OsSiTh (#129) was studied in PBE, where its total magnetic moment per atom equals 0.0 Bohr magnetons per atom.

FeMnO4Si (#36) was studied in HSE06, where its total magnetic moment per atom equals 0.0 Bohr magnetons per atom.

Within r2SCAN+rVV10, LiTe3 (#139) is found to have a total magnetic moment per atom of 0.0 Bohr magnetons per atom.

ordered HfCoSb0.5As0.5 (#115) was studied in r2SCAN, where its total magnetic moment per atom equals 0.0 Bohr magnetons per atom.

Within r2SCAN+rVV10, Ni3UO6 (C2/m) is found to have a total magnetic moment per atom of 0.0 Bohr magnetons per atom.

Within r2SCAN+rVV10, orthorhombic InLaO3 (#62) is found to have a total magnetic moment per atom of 0.0 Bohr magnetons per atom.

ThCr2Si2-type BaP2Zn2 was studied in r2SCAN, where its total magnetic moment per atom equals 0.0 Bohr magnetons per atom.

Within r2SCAN+rVV10, BiCsPbS3 (#156) is found to have a total magnetic moment per atom of 0.0 Bohr magnetons per atom.

Within r2SCAN, Cu3S2 (#2) is found to have a total magnetic moment per atom of 0.0 Bohr magnetons per atom.

Within r2SCAN+rVV10, SSn (#40) is found to have a total magnetic moment per atom of 0.0 Bohr magnetons per atom.

CeLuO6Pa (#63) was studied in r2SCAN+U, where its total magnetic moment per atom equals 0.0 Bohr magnetons per atom.

K2O2Pt (#71) was studied in PBE, where its total magnetic moment per atom equals 0.0 Bohr magnetons per atom.

Within r2SCAN+rVV10, BiLaNaSb (#129) is found to have a total magnetic moment per atom of 0.0 Bohr magnetons per atom.

Within r2SCAN, BaClInO2 (#187) is found to have a total magnetic moment per atom of 0.0 Bohr magnetons per atom.

Within r2SCAN+rVV10, As2AuK5 (#194) is found to have a total magnetic moment per atom of 0.0 Bohr magnetons per atom.

La3RhIr2Sn3 (P-62m) was studied in r2SCAN, where its total magnetic moment per atom equals 0.0 Bohr magnetons per atom.